First-principles data

Li2PtSi3 in P63/mmc
functional: r²SCAN
unit-cell volume (12 atoms): 172.6 Å³
volume per atom: 14.38 Å³